First-principles data

crystal & space group & functional & remark & enthalpy of mixing ΔH_mix from the Pnma end members GeSe and GeS [meV atom⁻¹] \\
\hline
Ge2SeS & No. 26 & r²SCAN-L & doubtful: it includes the strain energy of another functional's geometry & 5.837 \\